Simulation summary

Calculations on tetragonal scheelite bismuth orthovanadate (I4$_1$/a, tetragonal) with B3LYP yield a cell volume (Z = 4) of 313.7 Å³.
With PBE+D3(BJ), we obtain for rhombohedral Sb (R-3m) a unit cell volume (hexagonal axes, 6 atoms) of 178.6 Å³.
With DFT-HSE06, we obtain for Cd2HgZnSe4 (Cm) a unit cell volume of 440.7 Å³, a number of formula units Z of 2 and a volume per atom of 27.55 Å³.
With MEAM (force field), we obtain for orthorhombic MnFeNi$_2$ (Pmmm, orthorhombic) a cell volume (4 atoms) of 46.40 Å³.
With PBE+U, we obtain for Cs2RbMnF7 (P4/mbm) a volume of the unit cell (22 atoms) of 450.6 Å³.
Calculations on CsBr3 (R-3m) with MACE-MPA-0 (machine-learned potential) yield a volume of the conventional unit cell (hexagonal axes, Z = 3) of 506.9 Å³.
With DFT-PBEsol, we obtain for tetragonal HfV$_5$Nb$_2$Co$_4$ (I4/mmm, tetragonal) a unit-cell volume (Z = 2) of 324.0 Å³.
With PET-OMat-S (machine-learned potential), we obtain for tetragonal dimolybdenum nitride (Mo$_2$N) (P4$_2$/mnm, tetragonal) a volume of the unit cell (Z = 2) of 74.79 Å³.
With DFT-PBE, we obtain for tetragonal ordered Al$_{0.5}$In$_{0.5}$BSb$_2$ (P$\bar{4}$m2, tetragonal) a conventional cell volume of 403.3 Å³ and a number of atoms in the cell of 16.
With r2SCAN+rVV10, we obtain for monoclinic SnN$_2$O$_6$ (P2$_1$/m, monoclinic) a unit cell volume of 246.8 Å³ and a number of formula units Z of 2.
Calculations on FeTa4Te4 (Ibam) with r2SCAN+rVV10 yield a volume of the unit cell (Z = 4) of 942.8 Å³ and a volume per atom of 26.19 Å³.
Calculations on monoclinic Bi$_4$O$_3$Te$_3$ (C2, monoclinic) with r2SCAN+D3(BJ)-ATM yield a unit cell volume of 558.6 Å³, a number of formula units Z of 2 and a volume per atom of 27.93 Å³.
With DFT-r2SCAN, we obtain for TaSi (Cmmm) a volume of the conventional unit cell of 62.31 Å³, a number of formula units Z of 2 and a volume per atom of 15.58 Å³.
With r2SCAN+rVV10, we obtain for YOCl (R-3m) a conventional cell volume (hexagonal axes) of 345.8 Å³ and a number of formula units Z of 6.
With DFT (LDA), we obtain for arsenopyrite (iron arsenide sulfide) (remark: doubtful) a cell volume (12 atoms) of 165.4 Å³.
With DFT (LDA), we obtain for NiAs-type magnesium telluride (P6$_3$/mmc, hexagonal) a unit cell volume of 102.6 Å³ and a number of atoms in the cell of 4.